Computed values

According to r2SCAN, huntite-type YGa₃(BO₃)₄ has a mean vibrational wavenumber of the Y sublattice of 166 cm^-1, a mean vibrational wavenumber of the Ga sublattice of 237 cm^-1, a mean vibrational wavenumber of the B sublattice of 908 cm^-1 and a mean vibrational wavenumber of the O sublattice of 529 cm^-1. According to r²SCAN+rVV10, guanajuatite (Bi₂Se₃) has a mean vibrational wavenumber of the Bi sublattice of 72 cm^-1 and a mean vibrational wavenumber of the Se sublattice of 126 cm^-1. According to r2SCAN, Y₄PdTe (No. 62) has a net spin moment with SOC of 1.50 μB per formula unit. According to HSE06, a (100)-oriented Mg₂HgZnS₄ surface (No. 121) (5.7 Å thick film) has a surface electron affinity (EA) of 3.5 eV.